Crystal & Symmetry & Case & Theory & Formation energy calculated with the BEEF-vdW functional [eV/atom] & Formation energy uncertainty from the BEEF-vdW ensemble [eV/atom] & BEEF-vdW error estimate for the energy above the trial's reported lower-lying structure [meV atom⁻¹] & Fraction of the ensemble placing it below the lower-energy structure in its trial report [%] \\
\hline
HfAuAl & No. 216 & compare: structure & BEEF-vdW & -0.387 & 0.250 & 110 & 20 \\